Computed values

At the crystal optics for second-harmonic generation (r2SCAN's bands, shifted to HSE06's gap) level, Rb2LiNbO4 (Cmc21) (wavelength: 1064) shows a Poynting-vector walk-off ρ (optimal PM direction, λ = 1064 nm) of 0.2 deg, a birefringence (λ = 1064 nm) of 0.021 and a min. phase-matched λ2ω of 527 nm.